CsCl3 (R-3m)
functional: DFT (PBEsol)
unit cell volume (hexagonal axes, 12 atoms): 564.0 Å³

MoIrPt₇ (Fmm2)
functional: DFT (r2SCAN)
cell volume: 545.0 Å³
number of formula units Z: 4

MgAgGa3Sb4 (P-43m)
functional: r2SCAN+rVV10
conventional cell volume: 252.8 Å³
number of formula units Z: 1

YGaTeO₆ (P3̄1c)
functional: DFT (r2SCAN)
unit cell volume (18 atoms): 220.3 Å³

YSb₃Se₆ (P2₁/m)
functional: r2SCAN+rVV10
volume of the unit cell: 556.2 Å³
number of formula units Z: 2

RbYS₂ (R3m)
functional: DFT (PBEsol)
cell volume (hexagonal axes, 12 atoms): 318.8 Å³

rocksalt HfN (Fm3̄m)
functional: DFT (PBEsol)
unit cell volume: 90.53 Å³
number of formula units Z: 4

Y₂S₂Se (Immm)
functional: DFT (LDA)
cell volume V: 256.9 Å³
number of formula units Z: 2

Sc₃SnC₂ (P6₃/mmc)
functional: DFT (PBEsol)
cell volume (12 atoms): 194.0 Å³

Hf₃NbN₄ (C2/c)
functional: PET-MAD-S 1.6 (machine-learned potential)
unit-cell volume (32 atoms): 367.3 Å³
volume per atom: 11.48 Å³

CaIrP (P6̄m2)
functional: DFT (r2SCAN)
unit cell volume: 59.13 Å³
number of atoms in the cell: 3

ordered Mg₀.₂₅Zn₀.₇₅O (Pc)
functional: DFT (r2SCAN)
cell volume: 189.7 Å³
number of atoms in the cell: 16

KNaTeO₃ (P3̄)
functional: DFT (r2SCAN)
cell volume V: 214.6 Å³
number of formula units Z: 2
volume per atom: 17.88 Å³

beta-HgS (F-43m)
functional: DFT (PBE)
volume of the unit cell: 216.6 Å³
number of formula units Z: 4

Hf₄O₇(CO₃) (P1̄)
functional: DFT (r2SCAN)
unit cell volume: 344.1 Å³
number of formula units Z: 2

Rh₂TiSn (I4/mmm)
functional: DFT (PBE)
cell volume V: 126.9 Å³
number of atoms in the cell: 8
volume per atom: 15.86 Å³